First-principles data

Task: estimate the r2SCAN+SOC result for Ag6CdIn [No. 123].
Answer: density of electronic states g(E) within roughly 0.2 eV on either side of the Fermi level 0.284 states/eV per atom

Task: estimate the PBEsol result for Al5P4Sb [No. 44].
Answer: average electron effective mass 0.32 m_0